DFT results

With DFT-r2SCAN, we obtain for a beryllium interstitial defect (Be_i) in barium yttrium oxide Ba2Y2O5 (space group C2/m) a ΔV_rel(Be_i) of 7.4 Å^3 and a change in total magnetic moment of the cell on adding one Be atom of 0.00 μB.